DFT results

| Crystal | Space group | Method | Result |
|---|---|---|---|
| In2AlSb3 | I-4m2 | PET-OMat-S (machine-learned potential) | cell volume (Z = 2) 411.3 Å³; volume per atom 34.28 Å³ |
| Zn8S5Se3 | P3m1 | PET-OMat-S (machine-learned potential) | unit cell volume (16 atoms) 343.3 Å³ |